Calculated properties

With r²SCAN, we obtain for amorphous Ti70Ca24W6 (remark: a learned potential made the glass; the alloy has partly unmixed) a specific electrical resistance at room temperature (Kubo-Greenwood) of 214 micro-ohm cm.
With r²SCAN, we obtain for non-crystalline Ca55Mg45 (remark: a learned potential made the glass) a specific electrical resistance at room temperature (Kubo-Greenwood) of 65.2 micro-ohm cm.
Calculations on non-crystalline Zr55Ta25Si20 with r²SCAN (remark: a learned potential made the glass) yield a specific electrical resistance at room temperature (Kubo-Greenwood) of 182 micro-ohm cm.